Formula & Symmetry & Method & Mean interband ε2 from 800 to 2500 nm \\
\hline
GaY6Se2S3 & C2/m & r2SCAN & 11 \\
InCo3Ti2 & P4/mmm & r2SCAN & 18 \\
AlZnAuPd & F-43m & r2SCAN & 6.3 \\
ScNb2Ga4 & I4/mmm & r2SCAN & 29 \\
PdNiW & Cmcm & r2SCAN & 35 \\
Zr4Ni3Al16 & P4/mmm & r2SCAN & 39 \\
Bi2RhZr3Hf3 & P-62m & r2SCAN & 31 \\
ZnTiHf & P4/nmm & r2SCAN & 24 \\
AlGaZn4Pt2 & P-6m2 & r2SCAN & 13 \\
MoTa2B2 & P4/mbm & r2SCAN & 42 \\
Ti2ZrGe & Cmcm & r2SCAN & 29 \\
TaGeSi & P4/nmm & r2SCAN & 19 \\
Rh3CaGe7 & R-3c & r2SCAN & 29 \\
NbHf3C4 & Cmmm & r2SCAN & 7.2 \\
Ga2Rh3La3 & Cmcm & r2SCAN & 47 \\
TbGa2 & P6/mmm & r2SCAN & 10 \\
Ca2Ag3GaGe4 & P-4m2 & r2SCAN & 22 \\
SnIrRuZr & I-4m2 & r2SCAN & 4.9 \\
Ti3SiC & Pnma & r2SCAN & 27 \\
AuCa4Ge3 & Pmm2 & r2SCAN & 14 \\
Nb4GaAl & P4/mcc & r2SCAN & 39 \\
GaVSc2C & P4/mmm & r2SCAN & 18 \\
YZrRh & Pnma & r2SCAN & 32 \\
BiPd12Mg3 & P4/mmm & r2SCAN & 48 \\